DFT results

## Sc2Mg2IrIn6 in P4/mmm
DFT-r2SCAN results
n(Sc 3d) per atom summed over filled states: 2.1
barycentre of the filled part of the Sc 3d band referenced to the Fermi energy: -1.53 eV
n(Ir 5d) per atom summed over filled states: 8.2
barycentre of the filled part of the Ir 5d band referenced to the Fermi energy: -2.54 eV
n(In 5s) per atom summed over filled states: 1.2
barycentre of the filled part of the In 5s band referenced to the Fermi energy: -5.92 eV

## Ga2S4Sb in P4/nnc, No. 126, valence-band holes
r2SCAN + SOC results
S at carrier concentration 1e+18 cm⁻³ and T = 900 K: 774 μV K⁻¹
S at carrier concentration 1e+19 cm⁻³ and T = 900 K: 575 μV K⁻¹
S at carrier concentration 1e+20 cm⁻³ and T = 900 K: 377 μV K⁻¹
S at carrier concentration 1e+21 cm⁻³ and T = 900 K: 181 μV K⁻¹

## AgBaGe in P-6m2, No. 187
SCAN results
volume per atom: 28.6 Å³/atom

## AlCuFeTi in F-43m, No. 216
PET-OMat-S (machine-learned potential) results
volume per atom: 13.1 Å³/atom

## cubic KMgF3 (100)/tetragonal Rb2CaH4 (001)
r2SCAN+rVV10 with HSE06 band edges results
hole barrier from KMgF3 into Rb2CaH4: -3.89 eV
electron barrier from Rb2CaH4 into KMgF3: 1.48 eV

## Si0.90625Sn0.09375/Si0.59375Ge0.40625 heterojunction, (001) orientation, at the in-plane lattice constant of Si0.25Ge0.75
HSE06 + SOC results
computed band gap E_g of Si0.59375Ge0.40625: 0.772 eV

## CoFeZr6 in Amm2, No. 38
DFT-r2SCAN results
4d-projected local density of states at the Fermi level per eV per zirconium atom: 0.77
3d-projected local density of states at the Fermi level per eV per iron atom: 0.50
3d-projected local density of states at the Fermi level per eV per cobalt atom: 0.50

## tetragonal Ba2OTe (001)/defect chalcopyrite ZnAl2Se4 (100)
r2SCAN+rVV10 with HSE06 band edges results
hole barrier from Ba2OTe into ZnAl2Se4: 2.82 eV
electron barrier from ZnAl2Se4 into Ba2OTe: 2.00 eV